SevenNet-l3i5 (machine-learned potential) gives HfO4Si (space group R-3m, no. 166) a unit cell volume (hexagonal axes) of 168.3 Å³ and a number of atoms in the cell of 18.

r2SCAN gives AgCu7 (space group P4/mmm, no. 123) a cell volume of 97.66 Å³, a number of formula units Z of 1 and a volume per atom of 12.21 Å³.

PET-OMat-S (machine-learned potential) gives CuPd2Sb (space group P3m1, no. 156) a cell volume (4 atoms) of 69.68 Å³.

PET-OMat-S (machine-learned potential) predicts that Co6Pd (space group P-3m1) has a volume of the unit cell (Z = 2) of 162.4 Å³.

PET-OMat-S (machine-learned potential) gives Cu3In4Sn (space group P4mm, no. 99) a volume of the unit cell of 162.1 Å³ and a number of formula units Z of 1.

LDA predicts that BaRh3Zn2 (space group P6/mmm, no. 191) has a conventional cell volume (Z = 1) of 103.0 Å³ and a volume per atom of 17.16 Å³.

SevenNet-l3i5+D3(BJ) (machine-learned potential) gives RbLi2AsCl6 (space group R-3) a cell volume (hexagonal axes) of 798.9 Å³ and a number of atoms in the cell of 30.

GFN1-xTB (tight binding) predicts that Al3Ga2P3As2 (space group R3m) has a cell volume (hexagonal axes, 30 atoms) of 660.3 Å³.

GFN1-xTB (tight binding) gives Si5Sn (space group P-3m1, no. 164) a conventional cell volume (12 atoms) of 280.8 Å³.

PET-OMAD-S (machine-learned potential) gives C3In2Zr5 (space group R-3m, no. 166) a unit cell volume (hexagonal axes) of 507.0 Å³ and a number of formula units Z of 3.

LAK gives beta-Ga2Se3 (space group Cc) a cell volume V (Z = 4) of 527.4 Å³.

PBEsol predicts that Ti12C3ON2 (space group Cmm2) has a volume of the conventional unit cell (36 atoms) of 446.4 Å³.